Simulation summary

| Compound | Space group | Case | Method | Remark | Change of the net moment by a vacancy [μB] |
|---|---|---|---|---|---|
| Pr₂CrN₃ | Immm | neutral vacancy on the nitrogen sublattice (VN) | r²SCAN+rVV10 | 4f moments left out | 3.96 |
| SrIr2BeB | C2/c | neutral Sr vacancy | DFT-r2SCAN | - | 0.00 |
| Cd₃ZnO₄ | Pmn2₁ | neutral vacancy on the cadmium sublattice (VCd) | DFT-r2SCAN | - | 1.62 |
| FeSnF6 | P-1 | neutral Fe vacancy | r²SCAN+U | - | 4.42 |